{"formula": "La6GeTe5", "sg": "C2/m", "xc": "r²SCAN+rVV10", "ρλ along the worst axis [×10⁻¹⁶ Ω m²]": 24.3}